First-principles data

Task: estimate the r²SCAN result for Ba2Ge (Pnma).
Answer: enthalpy of formation -0.60 eV per atom

Q: What does PBEsol give for Al1 As1 Ga2 N2 (P3m1)?
A: The Debye temperature (elastic) is 423.6 K.

Q: What does derived from AMSET without the carriers' screening of phonons (r2SCAN's bands fitted to HSE06's, with spin-orbit coupling), and from the phonons' Boltzmann equation (r2SCAN) give for Ba9Nb2O(CN2)N8 (P-1)?
A: The p-type zT_max at 900 K with κ_lat extrapolated from 300 K is 0.0455.

Q: What does r²SCAN give for B2 Ge1 Rh5 Y2 (P4/mbm)?
A: The unscreened Drude plasma frequency ħω_p is 3.00 eV, the smallest principal Drude plasma energy ħω_p is 1.57 eV, the lowest plasmon energy is 13.00 eV, the fraction of incident sunlight absorbed by an opaque specimen is 47 %, the visible light transmission (VLT) through a 10 nm film is 25 % and the spectral extent of optical hyperbolicity is 0.00 eV.

Q: What does r2SCAN+rVV10 shifted to the HSE06 gap give for Al2 S1 Se2 (Imm2)?
A: The refractive index along the a axis at 589 nm is 2.36, the real part of the refractive index for E ∥ b at 589 nm is 2.36 and the refractive index n_c at 589 nm is 2.38.

Task: estimate the DD-RSH-CAM result for a neutral Sb vacancy (site 2 of 2) in B4PAsSb2 (R3m) (32-atom cell).
Answer: calculated maximum bandgap in the neighbourhood of the Fermi energy 0.320 eV, calculated E_gap (HOMO-LUMO) 0.320 eV, total spin magnetic moment of the cell 1 Bohr magnetons and largest local magnetic moment (spin contribution) 0.331 Bohr magnetons

Q: What does PBEsol give for Li2 Na1 Sb1 (R3m)?
A: The incompressibility is 18 GPa.

Task: estimate the r²SCAN result for Be2 Mn1 (P63/mmc).
Answer: largest local moment 3.08 Bohr magnetons, magnetization 0.00 T, magnitude of the spin polarization at the Fermi level 0.00 % and energy of the lowest non-ferromagnetic order relative to the ferromagnetic state -226 meV per magnetic atom

Q: What does r2SCAN+rVV10 give for Ba1 Cu1 Sb2 (P4/nmm)?
A: The unscreened Drude plasma frequency ħω_p is 4.81 eV, the smallest principal Drude plasma energy ħω_p is 1.07 eV, the lowest plasmon energy is 2.24 eV, the transparency window width above the plasmon energy is 0.00 eV, the fraction of incident sunlight absorbed by an opaque specimen is 46 % and the visible light transmission (VLT) through a 10 nm film is 61 %.

Q: What does HSE06 give for Co1 S1 (P4/nmm)?
A: The calculated energy gap is 0.00 eV.

Q: What does r²SCAN give for P5 Sc1 (P21/m) (calculated at 600 K)?
A: The median mean free path Λ of thermal energy carriers is 18 nm, the median group velocity of heat-carrying phonons is 3.6 km s⁻¹ and the median relaxation time of heat-carrying phonons is 5.0 ps.

Q: What does r²SCAN give for L12 Ni3Ge?
A: The real dielectric function ε_1(633 nm) is -18 and the Im(ε) at 633 nm is 29.